First-principles data

With r²SCAN, we obtain for monoclinic Ge3 Si5 Ti4 (space group Cm) a mean bond length between the Ti site and its 10 nearest neighbours of 2.705 Å.